{"formula": "ZnGa2TiN4", "sg": "Pmn21", "xc": "r2SCAN", "total magnetic moment [μB/formula unit]": 0.00}
{"formula": "U2PN2", "sg": "P-3m1", "xc": "PBEsol", "total magnetic moment [μB/formula unit]": 1.30}
{"formula": "thallium(I) formate (TlHCO2)", "sg": "Pnna", "xc": "r2SCAN", "total magnetic moment [μB/formula unit]": 0.00}
{"formula": "V2Ni3Rh3", "sg": "Pmmm", "xc": "r2SCAN", "total magnetic moment [μB/formula unit]": 0.55}